According to r2SCAN+rVV10, RbTlTeSe4 (space group Cm) has a mean Rb Bader volume of 26.3 Å^3, a mean Tl Bader volume of 31.4 Å^3, a mean Te Bader volume of 32.2 Å^3 and a mean Se Bader volume of 30.8 Å^3. According to r2SCAN+rVV10, Li2HgCdI6 (space group R3) has a mean Li Bader volume of 4.1 Å^3, a mean Hg Bader volume of 28.0 Å^3, a mean Cd Bader volume of 19.7 Å^3 and a mean I Bader volume of 46.2 Å^3. According to r2SCAN, Zr6AgAs2 (space group P-62m) has a mean Zr Bader volume of 18.0 Å^3, a mean Ag Bader volume of 24.7 Å^3 and a mean As Bader volume of 25.8 Å^3. At the r2SCAN level, Y2Pd3 (space group Immm) shows a mean Y Bader volume of 15.3 Å^3 and a mean Pd Bader volume of 24.1 Å^3. According to r2SCAN+rVV10, CsOsCl6 (space group R-3m) has a mean Cs Bader volume of 35.0 Å^3, a mean Os Bader volume of 12.9 Å^3 and a mean Cl Bader volume of 29.8 Å^3. According to r2SCAN, BiCu3S3 (space group P2_12_12_1) has a mean Bi Bader volume of 24.6 Å^3, a mean Cu Bader volume of 13.8 Å^3 and a mean S Bader volume of 22.9 Å^3. At the r2SCAN+U level, MgMn2O4 (space group P2_1) shows a mean Mg Bader volume of 4.8 Å^3, a mean Mn Bader volume of 8.1 Å^3 and a mean O Bader volume of 12.2 Å^3. At the r2SCAN level, Ba2AgAl4Si3 (space group P-4m2) shows a mean Ba Bader volume of 25.5 Å^3, a mean Ag Bader volume of 26.6 Å^3, a mean Al Bader volume of 12.0 Å^3 and a mean Si Bader volume of 31.6 Å^3. At the r2SCAN level, Yb4Os6O19 (space group I23) shows a mean Yb Bader volume of 14.0 Å^3, a mean Os Bader volume of 10.4 Å^3 and a mean O Bader volume of 12.4 Å^3. According to r2SCAN, La3Ir7Ge2 (space group R-3m) has a mean La Bader volume of 19.3 Å^3, a mean Ir Bader volume of 19.6 Å^3 and a mean Ge Bader volume of 12.7 Å^3. At the r2SCAN level, β-ThSi2 shows a mean Th Bader volume of 22.5 Å^3 and a mean Si Bader volume of 19.4 Å^3. According to r2SCAN, SmTiGe (space group I4/mmm) has a mean Sm Bader volume of 21.4 Å^3, a mean Ti Bader volume of 15.1 Å^3 and a mean Ge Bader volume of 29.7 Å^3. According to r2SCAN, La3Cu2AgIn3 (space group P-62m) has a mean La Bader volume of 24.2 Å^3, a mean Cu Bader volume of 22.2 Å^3, a mean Ag Bader volume of 23.0 Å^3 and a mean In Bader volume of 26.4 Å^3. At the r2SCAN level, YCu2Si2 (space group I4/mmm) shows a mean Y Bader volume of 14.8 Å^3, a mean Cu Bader volume of 14.0 Å^3 and a mean Si Bader volume of 17.5 Å^3. According to r2SCAN, Hf3IrAl3Si2 (space group P-62m) has a mean Hf Bader volume of 14.6 Å^3, a mean Ir Bader volume of 32.7 Å^3, a mean Al Bader volume of 7.0 Å^3 and a mean Si Bader volume of 25.4 Å^3. At the r2SCAN+U level, KCeF4 (space group Pnma) shows a mean K Bader volume of 18.5 Å^3, a mean Ce Bader volume of 16.6 Å^3 and a mean F Bader volume of 14.4 Å^3. According to r2SCAN+rVV10, Sr2CaBiN (space group P4/mmm) has a mean Sr Bader volume of 19.8 Å^3, a mean Ca Bader volume of 15.5 Å^3, a mean Bi Bader volume of 56.2 Å^3 and a mean N Bader volume of 21.1 Å^3. According to r2SCAN, YScTeS (space group R3m) has a mean Y Bader volume of 15.6 Å^3, a mean Sc Bader volume of 12.9 Å^3, a mean Te Bader volume of 36.6 Å^3 and a mean S Bader volume of 27.2 Å^3. At the r2SCAN level, Y2TaNi9 (space group P4/mmm) shows a mean Y Bader volume of 12.7 Å^3, a mean Ta Bader volume of 12.7 Å^3 and a mean Ni Bader volume of 13.5 Å^3. At the r2SCAN+rVV10 level, C7H15N3O6 (space group P1) shows a mean C Bader volume of 6.2 Å^3, a mean H Bader volume of 3.6 Å^3, a mean O Bader volume of 17.1 Å^3 and a mean N Bader volume of 14.7 Å^3. According to r2SCAN, Nd2Te4O11 (space group C2/c) has a mean Nd Bader volume of 15.8 Å^3, a mean Te Bader volume of 18.2 Å^3 and a mean O Bader volume of 14.5 Å^3. At the r2SCAN level, Na3Sc2PuS6 (space group C2/m) shows a mean Na Bader volume of 9.2 Å^3, a mean Sc Bader volume of 10.3 Å^3, a mean Pu Bader volume of 19.9 Å^3 and a mean S Bader volume of 31.4 Å^3. According to r2SCAN, Ba2PtSn6 (space group P-3m1) has a mean Ba Bader volume of 28.1 Å^3, a mean Pt Bader volume of 26.1 Å^3 and a mean Sn Bader volume of 30.2 Å^3. At the r2SCAN+rVV10 level, Ge2AsTe4 (space group C2/m) shows a mean Ge Bader volume of 18.9 Å^3, a mean As Bader volume of 20.5 Å^3 and a mean Te Bader volume of 34.4 Å^3.